| formula | symmetry | functional | total spin magnetisation (μ₀M_spin) [T] |
|---|---|---|---|
| WCo7 | P-6m2 | r2SCAN+SOC | 1.15 |
| BaNiRuAs2 | I-4m2 | r2SCAN+SOC | 0.06 |